At the r²SCAN level, MgPdAu in Cmcm shows an energy above the ground-state hull of 35 meV per atom, an atomisation energy per atom of 3.64 eV/atom, a N(E_F) of 0.26 per eV per atom, a band value of the electronic specific heat coefficient of 1.83 mJ/(mol K²), a density of 11.06 g/cm^3 and a formation enthalpy with spin-orbit coupling of -0.566 eV/atom. At the PBEsol+DMFT level, CoCu4Al2 in No. 166 shows a Sommerfeld coefficient γ of 10.752 mJ/(mol K²). According to r²SCAN+rVV10, Al2Se3 in No. 9 has a constant-volume heat capacity at 50 K of 35.5 J/(mol K), a constant-volume heat capacity at 100 K of 67.0 J/(mol K), a constant-volume heat capacity at 200 K of 99.5 J/(mol K), a constant-volume heat capacity at 298 K of 111.5 J/(mol K), a constant-volume heat capacity at 600 K of 121.0 J/(mol K) and a constant-volume heat capacity at 1000 K of 123.5 J/(mol K). Experimentally, it has a heat capacity of 118 J/(mol K) (monoclinic, 298.15 K). At the r²SCAN+rVV10 level, amorphous Si0.54Al0.25B0.14Ti0.07Ox (remark: a learned potential made the glass) shows a phonon entropy at 300 K of 1.72 k_B per atom and an E_ZPE of 102 meV per atom. At the PBEsol+DMFT level, a (001) film of NiHfAs2 (about 13 Å thick (on the ordered crystal's own axes), with Sb for the outermost As) shows a Sommerfeld coefficient γ of 4.464 mJ/(mol K²). According to PBEsol+DMFT, TiVS2 in No. 164 has a Sommerfeld coefficient γ of 11.220 mJ/(mol K²). According to r²SCAN, wolframite-type ScNbO4 has a lowest ω_opt(Γ) (< 0 if imaginary) of 140.3 1/cm, a mean coefficient of linear thermal expansion at T = 300 K of 3.912 ppm/°C, a mode-averaged Grüneisen parameter at T = 300 K of 0.783, a C_p at 300 K of 112.32 J/(mol K) and a S(298.15 K) of 101.34 J/(mol K). At the r²SCAN level, LaCe2PbSn6 in No. 65 shows an energy above the ground-state hull of 18 meV per atom, an atomisation energy per atom of 4.05 eV/atom, a N(E_F) of 0.53 per eV per atom, a band value of the electronic specific heat coefficient of 12.5 mJ/(mol K²), a density of 7.84 g/cm^3 and a formation enthalpy with spin-orbit coupling of -0.624 eV/atom. According to r²SCAN, Sc8SiTe4Se3 in No. 166 has an energy above the ground-state hull of 21 meV per atom, an atomisation energy per atom of 4.82 eV/atom, a N(E_F) of 0.51 per eV per atom, a band value of the electronic specific heat coefficient of 19.2 mJ/(mol K²), a density of 5.14 g/cm^3 and a formation enthalpy with spin-orbit coupling of -1.465 eV/atom. At the GGA-PBEsol level, CaF2 in Fm-3m shows a mean coefficient of linear thermal expansion at T = 300 K of 18.28 ppm/°C, a mode-averaged Grüneisen parameter at T = 300 K of 1.761, a C_p at 300 K of 67.53 J/(mol K) and a S(298.15 K) of 68.76 J/(mol K). In experiments on it, the linear thermal expansion coefficient is 18.9 10⁻⁶/K (300 K), the Grüneisen parameter is 1.7 (derived from expansion, compressibility and heat capacity), the heat capacity is 67.03 J/(mol K) (fluorite, 298 K) and the standard entropy is 68.5 J/(mol K) (298 K). At the r²SCAN level, TaCrRh6 in No. 123 shows an energy above the ground-state hull of 33 meV per atom, an atomisation energy per atom of 5.88 eV/atom, a N(E_F) of 0.74 per eV per atom, a band value of the electronic specific heat coefficient of 14.00 mJ/(mol K²), a density of 12.58 g/cm^3 and a formation enthalpy with spin-orbit coupling of -0.368 eV/atom. At the r²SCAN level, Sc3InSe in No. 11 shows an energy above the ground-state hull of 107 meV per atom, an atomisation energy per atom of 4.31 eV/atom, a N(E_F) of 0.59 per eV per atom, a band value of the electronic specific heat coefficient of 6.95 mJ/(mol K²) and a density of 4.92 g/cm^3. At the r²SCAN+rVV10 level, CsLiPaTe4 in No. 11 shows an energy above the ground-state hull of 56 meV per atom, an atomisation energy per atom of 3.79 eV/atom, a N(E_F) of 0.16 per eV per atom, a band value of the electronic specific heat coefficient of 2.66 mJ/(mol K²), a density of 6.17 g/cm^3 and a formation enthalpy with spin-orbit coupling of -1.052 eV/atom. According to r²SCAN, PdCu5Ge2 in No. 55 has an energy above the ground-state hull of 61 meV per atom, an atomisation energy per atom of 3.96 eV/atom, a N(E_F) of 0.33 per eV per atom, a band value of the electronic specific heat coefficient of 6.16 mJ/(mol K²) and a density of 9.22 g/cm^3. According to r²SCAN, amorphous Co57Ni27Y16 (remark: a learned potential made the glass) has a phonon entropy at 300 K of 3.98 k_B per atom and an E_ZPE of 32.1 meV per atom. According to PBEsol+DMFT, Co2IrNi3Ga2 in No. 115 (-0.75% (001) biaxial strain) has a Sommerfeld coefficient γ of 79.688 mJ/(mol K²).